Calculations on the cubic NiAl(110)/rhombohedral MgCN2(11-20) contact with r²SCAN+rVV10 with HSE06 band edges (remark: this method failed a lab check: a barrier's change between two metals on one substrate) yield an electron barrier of 2.68 eV and a hole barrier of 2.35 eV.
With r²SCAN+rVV10 with HSE06 band edges, we obtain for P42/mnm Ti2N(210) on F-43m ZnS(110) (remark: this method failed a lab check: a barrier's change between two metals on one substrate) an electron barrier of 1.42 eV and a hole barrier of 1.98 eV.
Calculations on the cubic VRh3(100)/cubic InP(100) contact with r²SCAN+rVV10 with HSE06 band edges (remark: this method failed a lab check: a barrier's change between two metals on one substrate) yield an electron barrier of 0.87 eV and a hole barrier of 0.51 eV.
Calculations on the TiSi2(010) [Cmcm]/tetragonal BaAl2Te4(100) contact, coincidence cell 2 with r²SCAN+rVV10 with HSE06 band edges (remark: this method failed a lab check: a barrier's change between two metals on one substrate) yield an electron barrier of 0.686 eV and a hole barrier of 1.33 eV.
With r²SCAN+rVV10 with HSE06 band edges, we obtain for P6/mmm YCu5(10-10) on Pm-3m BaSnO3(100) (remark: this method failed a lab check: a barrier's change between two metals on one substrate) an electron barrier of -0.744 eV and a hole barrier of 3.33 eV.
With r²SCAN+rVV10 with HSE06 band edges, we obtain for Ir(111) on AlF3(10−10) (rhombohedral trifluoride structure) an electron barrier of 3.15 eV.
With r²SCAN with hybrid band edges, we obtain for the a-Ta0.7Ca0.3O2.05–1L-WS2 interface (remark: a learned potential made the glass; this method failed its lab check) an electron barrier of 1.362 eV and a hole barrier of 2.572 eV.
With r²SCAN+rVV10 with HSE06 band edges, we obtain for the tetragonal FePt(101)/cubic K2Pt(111) contact (remark: this method failed a lab check: a barrier's change between two metals on one substrate) an electron barrier of 0.24 eV and a hole barrier of 1.58 eV.
With r²SCAN+rVV10 with HSE06 band edges, we obtain for the TiN(001)/valentinite-type Sb2O3(100) interface an electron barrier of -0.01 eV.
Calculations on the V4As3/Ge(110) interface with r²SCAN with HSE06 band edges (remark: this method failed its lab check) yield an electron barrier of 0.66 eV and a hole barrier of -0.01 eV.
With r²SCAN with HSE06 band edges, we obtain for the RhPb/GaN(0001) interface (remark: this method failed its lab check) an electron barrier of 0.56 eV and a hole barrier of 2.59 eV.
With r²SCAN+rVV10 with HSE06 band edges, we obtain for the cubic TbZn(111)/rhombohedral Ba3V2O8(0001) contact (remark: this method failed a lab check: a barrier's change between two metals on one substrate; 4f levels left out) an electron barrier of 0.48 eV and a hole barrier of 4.86 eV.
With r²SCAN+rVV10 with HSE06 band edges, we obtain for the cubic PtAl(100)/cubic MgO(100) contact (remark: this method failed a lab check: a barrier's change between two metals on one substrate) an electron barrier of 3.21 eV and a hole barrier of 3.48 eV.
With r²SCAN+rVV10 with HSE06 band edges, we obtain for the AgMg(110)/rock salt-type LiCl(001) interface an electron barrier of 3.33 eV.
With r²SCAN+rVV10 with HSE06 band edges, we obtain for the hexagonal Ti3Al(0001)/trigonal HfS2(0001) contact (remark: this method failed a lab check: a barrier's change between two metals on one substrate) an electron barrier of 0.183 eV and a hole barrier of 1.66 eV.
With r²SCAN+rVV10 with HSE06 band edges, we obtain for the rhombohedral Ti2O3(0001)/cubic K2S(111) contact (remark: this method failed a lab check: a barrier's change between two metals on one substrate) an electron barrier of -0.11 eV and a hole barrier of 3.47 eV.
With r²SCAN with HSE06 band edges, we obtain for the CoSi/ZnS(110) interface (remark: this method failed a lab check: a barrier's change between two contacts on one III–V crystal; this method failed a lab check: a barrier's change between two nitrides or other such compounds on Si or Ge) an electron barrier of 1.41 eV and a hole barrier of 1.95 eV.
Calculations on the hexagonal Ti(0001)/cubic C(110) contact, coincidence cell 2 with r²SCAN+rVV10 with HSE06 band edges (remark: this method failed a lab check: a barrier's change between two metals on one substrate) yield an electron barrier of 4.43 eV and a hole barrier of 0.871 eV.
With r²SCAN+rVV10 with HSE06 band edges, we obtain for the cubic NdS(100)/monoclinic ZrO2(111) contact (remark: this method failed a lab check: a barrier's change between two metals on one substrate; 4f levels left out) an electron barrier of 0.41 eV and a hole barrier of 4.79 eV.
With r²SCAN+rVV10 with HSE06 band edges, we obtain for I4/mmm In(110) on P2/c ScNbO4(110), fit 2 (remark: this method failed a lab check: a barrier's change between two metals on one substrate) an electron barrier of 0.933 eV and a hole barrier of 4.20 eV.
Calculations on the cubic Pb(100)/cubic ZnS(110) contact, coincidence cell 2 with r²SCAN+rVV10 with HSE06 band edges (remark: this method failed a lab check: a barrier's change between two metals on one substrate) yield an electron barrier of 1.33 eV and a hole barrier of 2.08 eV.
With r²SCAN with HSE06 band edges, we obtain for the NiGa/ZnO(0001) interface (remark: this method failed its lab check) an electron barrier of 0.41 eV and a hole barrier of 2.09 eV.
Calculations on the Y3Si5/GaSb(110) interface with r²SCAN with HSE06 band edges (remark: this method failed a lab check: a barrier's change between two contacts on one III–V crystal; this method failed a lab check: a barrier's change between two nitrides or other such compounds on Si or Ge) yield an electron barrier of 0.34 eV and a hole barrier of 0.20 eV.
With r²SCAN+rVV10 with HSE06 band edges, we obtain for the cubic Fe(111)/cubic Cs2TeCl6(111) contact (remark: this method failed a lab check: a barrier's change between two metals on one substrate) an electron barrier of 1.10 eV and a hole barrier of 2.09 eV.